Calculated properties

Task: estimate the WC result for FeCo3 [#12].
Answer: magnetic moment 7.19 μB/formula unit

Q: What does HSE give for KSbB2O6 [Cc]?
A: The magnetic moment is 0.00 μB/formula unit.

Task: estimate the HSE result for PdMn2Sc3 [#123] (remark: another spin order may be lower).
Answer: magnetic moment 8.04 μB/formula unit

Q: What does r²SCAN give for OsCuO4 [#13]?
A: The magnetic moment is 1.0 μB/formula unit.

Task: estimate the r²SCAN result for TcRuRhO6 [#102].
Answer: magnetic moment 0.01 μB/formula unit

Task: estimate the r²SCAN result for Cu2Mn [#139].
Answer: magnetic moment 3.97 μB/formula unit

Task: estimate the r²SCAN result for Ti8VCr3Sn4 [P-43m].
Answer: magnetic moment 0.94 μB/formula unit

Q: What does r2SCAN+rVV10 give for Rb2BeSe2 [Ibam]?
A: The magnetic moment is 0.00 μB/formula unit.

Q: What does r²SCAN give for CoFeBa4O6 [#12] (remark: another spin order may be lower)?
A: The magnetic moment is 5.00 μB/formula unit.

Task: estimate the r2SCAN+U result for NiLa2O3F2 [#66].
Answer: magnetic moment 0.00 μB/formula unit

Task: estimate the TASK result for CuSrBr4 [#140] (remark: another spin order may be lower).
Answer: magnetic moment 1.00 μB/formula unit

Task: estimate the GGA-PBEsol result for LiIrPtAl [F-43m].
Answer: magnetic moment 0.00 μB/formula unit

Q: What does r²SCAN give for RbMnPO4 [P21]?
A: The magnetic moment is 0.00 μB/formula unit.

Task: estimate the HSE result for RbCuGeS3 [P4cc].
Answer: magnetic moment 0.00 μB/formula unit

Task: estimate the r²SCAN result for TlCo2RuO6 [P312].
Answer: magnetic moment 0.00 μB/formula unit

Task: estimate the GGA-PBEsol result for Ni4PdCo [#10] (remark: another spin order may be lower).
Answer: magnetic moment 4.66 μB/formula unit

Task: estimate the r²SCAN result for V2HfScSi2 [#164].
Answer: magnetic moment 0.00 μB/formula unit

Q: What does r²SCAN give for FeTiP [#11]?
A: The magnetic moment is 0.49 μB/formula unit.

Q: What does LDA give for TiMnSrSe4 [#74] (remark: another spin order may be lower)?
A: The magnetic moment is 4.92 μB/formula unit.

Task: estimate the r2SCAN+rVV10 result for ReNbLa2N6 [#4].
Answer: magnetic moment 0.00 μB/formula unit

Q: What does r²SCAN give for Al2Ti5Si2N10 [P-3m1]?
A: The magnetic moment is 0.00 μB/formula unit.

Q: What does r2SCAN+rVV10 give for W3ReC3 [P63mc]?
A: The magnetic moment is 0.00 μB/formula unit.

Task: estimate the r²SCAN result for Ba2Si [#62].
Answer: magnetic moment 0.00 μB/formula unit

Task: estimate the r²SCAN result for Os7Si3B5 [#189].
Answer: magnetic moment 0.00 μB/formula unit